Simulation summary

DFT-PBEsol predicts that CsC (space group Pnma) has a unit-cell volume of 478.0 Å³ and a number of formula units Z of 8. MACE-MPA-0 (machine-learned potential) predicts that In6NAs5 (space group P3m1) has a volume of the unit cell of 326.8 Å³ and a number of formula units Z of 1. r2SCAN+rVV10 gives ThCl4 (space group I41/amd) a volume of the conventional unit cell (Z = 4) of 540.4 Å³. DFT-PBEsol predicts that stannite GaZn2CuS4 has a volume of the unit cell of 300.2 Å³ and a number of formula units Z of 2. MACE-MPA-0 (machine-learned potential) gives NiCoRu2Si8 (space group R3m) a unit cell volume (hexagonal axes, Z = 3) of 509.7 Å³ and a volume per atom of 14.16 Å³. PET-OMat-S (machine-learned potential) gives Co2SrCO (space group Fmmm) (remark: doubtful: it relaxed to a cell whose proportions differ from the given one's by over 8%) a unit cell volume of 631.3 Å³, a number of atoms in the cell of 40 and a volume per atom of 15.78 Å³. SevenNet-l3i5 (machine-learned potential) gives Rh2Ni3 (space group R-3m) a volume of the unit cell (hexagonal axes, Z = 3) of 186.1 Å³ and a volume per atom of 12.41 Å³. r2SCAN+rVV10 predicts that Au2Bi4O9 (space group P-421c) has a unit cell volume of 451.2 Å³ and a number of atoms in the cell of 30. HSE12 predicts that CuMg4Si (space group I422) has a conventional cell volume of 224.2 Å³ and a number of formula units Z of 2. hybrid DFT (HSE06) gives Tl3BiTe4 (space group I4/mmm) a volume of the conventional unit cell of 536.4 Å³ and a number of formula units Z of 2. r2SCAN+rVV10 predicts that C6H12O8·H2O (space group P-1) has a unit cell volume (58 atoms) of 419.9 Å³ and a volume per atom of 7.240 Å³. hybrid DFT (HSE06) predicts that Pb5HgS4Se2 (space group P-6m2) has a unit cell volume of 391.4 Å³ and a number of formula units Z of 1. DFT (r2SCAN) gives Ga2InAu6 (space group C2/c) a unit cell volume (36 atoms) of 662.4 Å³. GFN1-xTB (tight binding) predicts that Ga3InP3As (space group R3m) has a unit cell volume (hexagonal axes, 24 atoms) of 561.6 Å³. r2SCAN+U predicts that FeCs2O4 (space group C2/m) has a volume of the unit cell (28 atoms) of 596.7 Å³. DFT (LDA) predicts that VAgBeO4 (space group I-4) has a volume of the conventional unit cell of 170.1 Å³, a number of atoms in the cell of 14 and a volume per atom of 12.15 Å³. r2SCAN+U predicts that HoCrO4 (space group I4122) has a conventional cell volume (Z = 4) of 310.8 Å³. r2SCAN+D3 gives BaZrTeSe2 (space group Pnma) a unit cell volume of 596.0 Å³ and a number of formula units Z of 4. r2SCAN+D3(BJ) predicts that TiZrN2 (space group Pmma) has a cell volume of 86.09 Å³ and a number of formula units Z of 2. MACE-MPA-0 (machine-learned potential) gives Pb2CdFeO4 (space group Pmmm) a volume of the conventional unit cell of 128.4 Å³, a number of atoms in the cell of 8 and a volume per atom of 16.05 Å³. PBEsol+U predicts that TiHfO4 (space group I41/a) has a volume of the unit cell of 252.3 Å³ and a number of atoms in the cell of 24. DFT (r2SCAN) predicts that Ir2Rh4La (space group I4/mmm) has a cell volume of 228.9 Å³ and a number of formula units Z of 2. MACE-MPA-0 (machine-learned potential) gives BaIrRhP2 (space group I-4m2) a unit-cell volume of 205.2 Å³, a number of formula units Z of 2 and a volume per atom of 20.52 Å³. DFT-PBEsol gives HgCdZn2Se4 (space group P-42m) a unit cell volume of 201.0 Å³, a number of formula units Z of 1 and a volume per atom of 25.13 Å³. DFT (r2SCAN) predicts that TaMgN2 (space group Cmcm) has a volume of the unit cell of 979.2 Å³, a number of atoms in the cell of 96 and a volume per atom of 10.20 Å³. PET-OMat-S (machine-learned potential) predicts that NbTi2CN2 (space group I4/mmm) has a cell volume V of 123.8 Å³, a number of formula units Z of 2 and a volume per atom of 10.31 Å³. hybrid DFT (HSE06) gives HgGe2Sn2Te5 (space group Imm2) a unit-cell volume of 583.9 Å³, a number of atoms in the cell of 20 and a volume per atom of 29.19 Å³. DFT-PBEsol predicts that L11 CuPt has a conventional cell volume (hexagonal axes, 6 atoms) of 80.42 Å³. DFT-PBE predicts that Sc2BiLaO6 (space group I-42m) has a volume of the conventional unit cell of 268.0 Å³ and a number of formula units Z of 2. hybrid DFT (HSE06) predicts that MgTlF3 (space group Pm-3m) has a unit cell volume of 69.45 Å³, a number of atoms in the cell of 5 and a volume per atom of 13.89 Å³. SOGGA gives GaRuAg (space group Pmmm) a volume of the unit cell (Z = 1) of 52.81 Å³. DFT (r2SCAN) predicts that Ga2PtCa (space group Cmcm) has a unit-cell volume (16 atoms) of 305.4 Å³ and a volume per atom of 19.09 Å³.